DFT results

At the r2SCAN level, CrFeGe₂ (chromium iron germanide) in P2₁ shows an elastic constant C44 of 77.5 GPa, an elastic constant C55 of 80.0 GPa, an elastic constant C66 of 85.2 GPa, an elastic constant C15 of 7.4 GPa, an elastic constant C25 of 6.4 GPa and an elastic constant C35 of -2.8 GPa.